Calculated properties

| formula | symmetry | system | functional | remark | result |
|---|---|---|---|---|---|
| NbGaGe | Cmcm | - | derived from VASP (r²SCAN) and from the RPA on formation and cohesion (on r²SCAN's orbitals) | - | excess of the RPA's formation energy over the functional's -0.014 eV per atom |
| Ba3P6O6N8 | P-3 | electrons | HSE06+SOC | - | highest power factor over relaxation time (300 K) 15 ×10¹⁰ W/(m K² s); highest power factor over relaxation time (600 K) 23 ×10¹⁰ W/(m K² s); highest power factor over relaxation time (900 K) 25 ×10¹⁰ W/(m K² s) |
| amorphous Nb70Si22Ta8 oxide | - | - | r²SCAN+rVV10 | a learned potential made the glass; the cells have voids; this method failed its lab check; its conductivities tend to be low | Allen-Feldman thermal conductivity (100 K) 0.384 W/(m K); Allen-Feldman thermal conductivity (150 K) 0.520 W/(m K); Allen-Feldman thermal conductivity (200 K) 0.615 W/(m K); Allen-Feldman thermal conductivity (250 K) 0.685 W/(m K); Allen-Feldman thermal conductivity (400 K) 0.808 W/(m K); Allen-Feldman thermal conductivity (500 K) 0.851 W/(m K) |
| WRh₈ intermetallic | I4/mmm, No. 139 | - | r2SCAN | - | reflectance (450 nm) 74 %; reflectance (550 nm) 73 %; reflectance (633 nm) 73 %; reflectance (650 nm) 73 % |
| Zr₂CuIn intermetallic | P4/mmm, No. 123 | - | r2SCAN | - | field gradient's asymmetry (In) 0.00; quadrupole coupling size (In) 210 MHz; highest NQR line (In) 34.9 MHz |
| Ca₃PdZn₈ intermetallic | C2/m, No. 12 | (100)-oriented surface, slab thickness = 8.7 Å | HSE06 | doubtful: it includes the strain energy of another functional's geometry | surface energy 0.80 J/m² |
| Pt(111) deposited on N-terminated ε-Fe2N-type Ta₂N(1̄21̄1) | - | - | r²SCAN+rVV10 | this method failed its lab check | work of separation 4.12 J/m²; work of adhesion (at most twice the metal's surface energy) 4.12 J/m²; contact angle 16 degrees |
| Pt(111) (Fm3̄m)/YAlO₃(100) (Pnma) contact | - | - | r²SCAN+rVV10 with HSE06 band edges | this method failed a lab check: a barrier's change between two metals on one substrate | electron barrier 3.83 eV; hole barrier 3.52 eV |
| Pt2CuIn4 | R-3m | (10-11) surface, 11.0 Å film | r2SCAN | - | density of states within about 0.2 eV of the Fermi level 0.386 states/eV per atom |
| TaFe2Ru | F-43m | - | r2SCAN | - | states at Fermi level with spin-orbit coupling 0.28 per eV per atom; cohesive energy with spin-orbit coupling 5.86 eV/atom |
| Rb3BeCl5 | I4/mcm | - | r²SCAN+rVV10 | - | energy above hull 0.0 meV/atom; cohesive energy 3.61 eV/atom; density 2.94 g/cm³ |
| Ba2VO4 | Pnma | - | r²SCAN+U | - | energy above hull 6 meV/atom; density 5.39 g/cm³ |
| MnGaRhO₆ (manganese gallium rhodium oxide) | P4₂nm, No. 102 | - | r²SCAN+U | - | mean Bader charge (Mn) 2.06 e; mean Bader charge (Ga) 2.05 e; mean Bader charge (Rh) 1.87 e; mean Bader charge (O) -1.00 e |
| MgInTiS4 | Imma | - | r2SCAN | - | bulk modulus 76 GPa |
| Mg₂Rh₅GaSi₂ (magnesium rhodium gallium silicide) | P4/mbm, No. 127 | - | r2SCAN | - | mean Bader basin volume (Mg) 5.7 Å³; mean Bader basin volume (Rh) 20.3 Å³; mean Bader basin volume (Ga) 12.5 Å³; mean Bader basin volume (Si) 10.0 Å³ |
| CsPd₂Cl₈ (cesium palladium chloride) | P2/m, No. 10 | - | r²SCAN+rVV10 | - | states at the Fermi level 0.10 per eV per atom |